compound; space group; theory; result
orthorhombic Nb2Pt3Sn2Sb (niobium platinum tin antimonide); Imm2; r2SCAN meta-GGA; volume 22.5 Å^3/atom
tetragonal O4SiTl4; I41/a; r2SCAN meta-GGA; "electron density-of-states effective mass 0.85 m_0; electron effective mass in the lightest direction 0.54 m_0; electron effective mass in the heaviest direction 0.58 m_0; interband spacing to the next-higher band at the electron band edge 0.35 eV; valence-band DOS effective mass 3.58 m_0; lowest hole effective mass in any crystal direction 0.74 m_0"